At the DFT (PBEsol) level, Li2TaNbO6 (C2) shows a cell volume of 238.2 Å³, a number of formula units Z of 2 and a volume per atom of 11.91 Å³.

According to DFT (r2SCAN), ZrFe5Ge (Pnma) has a cell volume V of 383.3 Å³ and a number of formula units Z of 4.

According to DFT-LDA, Si-I has a unit cell volume (8 atoms) of 159.5 Å³.

At the DFT (r2SCAN) level, monoclinic Au₃Zn₂Ga₂ (No. 12) shows a volume of the unit cell (14 atoms) of 241.4 Å³.

At the Stillinger-Weber (force field) level, tetragonal CdHgSe₂ (No. 115) shows a cell volume V of 111.7 Å³, a number of formula units Z of 1 and a volume per atom of 27.91 Å³.

At the BEEF-vdW level, tetragonal Ti₄Nb₃MoN₄ (No. 107) shows a unit cell volume (24 atoms) of 305.1 Å³.

At the PET-OMat-S+D3(BJ) (machine-learned potential) level, orthorhombic ordered Rb₀.₈K₀.₂I (No. 71) shows a unit cell volume (20 atoms) of 957.3 Å³.

At the r2SCAN+D3(BJ) level, monoclinic C₉H₃I₂NO₂S (No. 15) shows a volume of the conventional unit cell of 2160 Å³ and a number of formula units Z of 8.

At the GFN1-xTB (tight binding) level, rhombohedral HfV₃N₄ (No. 166) (remark: doubtful: it relaxed to a cell whose proportions differ from the given one's by over 8%) shows a conventional cell volume (hexagonal axes, Z = 3) of 206.5 Å³.

At the r2SCAN+rVV10 level, monoclinic Rb₃UNp₂S₆ (No. 12) shows a unit cell volume of 685.4 Å³ and a number of atoms in the cell of 24.

At the r2SCAN+rVV10 level, monoclinic Te₈S (No. 5) shows a cell volume V of 595.4 Å³ and a number of atoms in the cell of 18.

At the DFT (r2SCAN) level, orthorhombic HfTaN (No. 31) shows a volume of the unit cell (6 atoms) of 84.91 Å³.

At the PET-OMat-S (machine-learned potential) level, monoclinic Ni₄NbWAl₆ (No. 12) shows a unit cell volume of 326.2 Å³, a number of formula units Z of 2 and a volume per atom of 13.59 Å³.

At the r2SCAN+D3(BJ) level, H3Se2 (P1) shows a volume of the unit cell (Z = 2) of 164.3 Å³.

At the optB86b-vdW level, orthorhombic Ce₂GaAl₄Si (No. 38) shows a cell volume V (16 atoms) of 315.7 Å³ and a volume per atom of 19.73 Å³.

At the rev-vdW-DF2 level, tetragonal TaNi₆Cd (No. 123) shows a unit cell volume (Z = 1) of 99.22 Å³.